First-principles data

GGA-PBEsol run on V4ZnC2P [P-6m2] (remark: without LO-TO splitting) finished: highest Γ-point phonon frequency = 700 cm^-1